## WSiC2 (space group P63mc)
PBE results
unit cell volume (Z = 2): 94.32 Å³